Calculated properties

compound & symmetry & case & experimental value & theory & remark & result \\
\hline
LaLi4In & Cmmm & - & - & PBEsol & - & frequency of the lowest Γ-point optical mode (negative values denote imaginary frequencies) 46.31 1/cm; λe-ph 0.448; electron mean free path at 300 K 4.041 nm \\
corundum (alumina) & - & pair made of Zn substituting for Al and Ca substituting for Al & - & PBE0 & - & trap level Et − Ev (0/-) 1.69 eV; trap level Et − Ev (-/2-) 2.29 eV \\
triclinic Ge₃(PO₄)F₃ & P1 & - & - & r2SCAN & - & index of refraction (polarization at polar angle 34° from z, azimuth 139° from x) 1.687; index of refraction (polarization at polar angle 84° from z, azimuth 40° from x) 1.706; index of refraction (polarization at polar angle 57° from z, azimuth −54° from x) 1.731 \\
Ag2ScInO4 & P-3m1 & N on O's site, site 2d at 1/3 2/3 0.41 & - & DD-RSH-CAM & further charges may be stable & trap level Et − Ev (0/-) 1.68 eV; trap depth Ec − Et (0/-) 1.24 eV \\
orthorhombic Y₃AlO₆ & Cmc2₁ & at 300 K & - & r2SCAN & - & single-grain lattice thermal conductivity κl (a axis, 100 nm grain) 3.5 W m⁻¹ K⁻¹; κL along b in a single 100 nm grain 2.9 W m⁻¹ K⁻¹; c-axis κph within one 100 nm crystallite 4.5 W m⁻¹ K⁻¹ \\
cubic ZrRuCoAl & F4̄3m & - & - & vdW-DF2 & - & mean atomic volume 15.6 A^3/atom \\
zinc-blende GaP & F-43m & (311) surface & GaP (F-43m): surface energy = 0.94 J/m² ((110) face, fracture energy, fracture experiments) & r2SCAN+rVV10 & may be polar & E_surf 1.29 J/m² \\
orthorhombic TaWMo₂As₄ & Amm2 & - & - & PBEsol & - & mean atomic volume 16.1 A^3/atom \\